* NaAgCu2Cl4 (I-42m): DFT (r2SCAN) number of electrons in occupied 4d states per Ag atom 9.9, barycentre of the filled part of the Ag 4d band referenced to the valence band edge Ev -3.36 eV, number of electrons in occupied 3d states per Cu atom 9.9, barycentre of the filled part of the Cu 3d band referenced to the valence band edge Ev -0.73 eV, number of electrons in occupied 3p states per Cl atom 5.6, barycentre of the filled part of the Cl 3p band referenced to the valence band edge Ev -4.68 eV
* orthorhombic AgIrSc₃ (Cmcm): DFT (r2SCAN) number of electrons in occupied 3d states per Sc atom 1.9, centroid of the occupied Sc 3d PDOS (EF = 0) -1.81 eV, number of electrons in occupied 5d states per Ir atom 8.2, centroid of the occupied Ir 5d PDOS (EF = 0) -2.78 eV, number of electrons in occupied 4d states per Ag atom 9.7, centroid of the occupied Ag 4d PDOS (EF = 0) -5.71 eV